Calculated properties

NpO4Rb2Sr [P2/m] | r2SCAN+U | magnetization: 0.23 T
Co8MgNb3 [P3m1] | r²SCAN | magnetization: 1.01 T | spin polarization P at the Fermi energy: -46 %
EuO8P2Tc [C2/m] | r²SCAN | magnetization: 0.30 T | spin polarization P at the Fermi energy: 100 %
FeNi [Pnma] | r²SCAN | magnetization: 1.86 T | spin polarization P at the Fermi energy: -63 %; vs expt.: FeNi (Fm-3m): saturation magnetisation = 1.6 T (nominal composition, typical value)